{"formula": "YbZnIn", "sg": "P63/mmc", "case": "(10-10) surface, ending in ZnIn over 2 Yb", "xc": "r²SCAN", "surface formation energy [J/m^2]": 1.34}